DFT results

DFT (r2SCAN) run on RuAl2 (I4/mmm) finished: quadrupole coupling size (Al) = 4.28 MHz, highest NQR line (Al) = 1.28 MHz
r2SCAN+rVV10 run on C14H10BrN3O3S (P-1) finished: quadrupole coupling size (Br) = 547 MHz, highest NQR line (Br) = 274 MHz
r2SCAN+U+rVV10 run on Cs2KNiBr6 (P-3m1) finished: quadrupole coupling size (K) = 3.34 MHz, highest NQR line (K) = 1.67 MHz, field gradient Vzz (Ni) = 0.06 ×10²¹ V/m², field gradient's asymmetry (Ni) = 0.00, quadrupole coupling size (Ni) = 0.250 MHz, highest NQR line (Ni) = 0.125 MHz
DFT (r2SCAN) run on GdRhIn (P-62m) finished: quadrupole coupling size (In) = 45.1 MHz, highest NQR line (In) = 6.99 MHz